{"compound": "Ta₂CuAl", "space_group": "I4/mmm", "method": "DFT-PBEsol", "(ρλ)_avg over directions [10⁻¹⁶ Ω m²]": 10.90, "ab-plane ρ × λ [10⁻¹⁶ Ω m²]": 8.352, "(ρλ)_c [10⁻¹⁶ Ω m²]": 27.99, "Poisson's ratio (Voigt–Reuss–Hill average)": 0.333}